Simulation summary

Q: What does r2SCAN+rVV10 give for FrYSe<sub>2</sub> (space group R-3m, no. 166)?
A: The energy above hull (E<sub>hull</sub>) is 0.0 meV per atom, the theoretical density is 5.95 g/cc and the formation energy with SOC is -2.002 eV/atom.